compound & space group & functional & remark & result \\
\hline
CeNa3Cl7 & Cm & DFT-HSE06 & - & calculated electronic band gap 2.19 eV \\
Cu$_2$SiSe$_3$ & Cc, No. 9 & DFT-r2SCAN & - & dE_g/dP 59.7 meV/GPa; calculated volumetric deformation potential of the energy gap -4.29 eV; calculated direct band gap deformation potential ∂E$_g$,dir/∂ln V -4.29 eV; bulk modulus under hydrostatic loading 71.9 GPa \\
amorphous silicon-oxygen (92 at.% Si and 8 at.% O, 2.261 g/cm3) & - & r²SCAN+rVV10 & a learned potential made the glass & scalar pressure P -0.9 GPa \\
Zn3MnSe4 & P-43m & DFT-r2SCAN & - & rigidity modulus 24.9 GPa; Young's modulus 65.8 GPa; negative ratio of transverse to axial strain 0.32; crystal density 5.03 g/cm^3; bulk modulus under hydrostatic loading 61.5 GPa; universal elastic anisotropy index 0.78 \\